crystal  symmetry  system  theory  surface electron affinity [eV]
HfBa2Te2S2(1 0 0) slab  I4/mmm, No. 139  outermost layer HfBa2Te2S2, subsurface HfBa2Te2S2, from the bulk band edges  r2SCAN+rVV10  4.21
GaYSe2(11-20) slab  R-3m, No. 166  t_film = 10.1 Å  BEEF-vdW  3.63